V4Cr [I4/m] / DFT (r2SCAN) / volume of the unit cell 128.3 Å³ / number of formula units Z 2
Bi3Al2Te3I2Br7 [No. 8] / r²SCAN+D4 / unit cell volume 1267 Å³ / number of formula units Z 2